Simulation summary

* AsIrMg (#189): r²SCAN DOS(EF) 0.22 per eV per atom
* NiPRh (#129), Au substituting for Ni (AuNi), 1 in 8: mTASK mean density of states in a window of roughly ±0.4 eV centred on EF 0.214 states/eV per atom
* AsBr2PSr4 (#10): r2SCAN+rVV10 atomic volume 31.9 A^3/atom
* Bi2O2Te0.625Se0.375 (#139), randomly mixed alloy: r²SCAN (remark: The cell didn't keep the structure that is given, since the atoms of one kind of site moved 0.09 Å together, so its values are those of a distorted form) mixing energy per atom (ΔE_mix) 5.3 meV per atom, regular-solution coefficient of the mixing energy 0.112 eV per shared site, crystal density 9.30 g/cm3, relative volume deviation from Vegard's law 1.5 %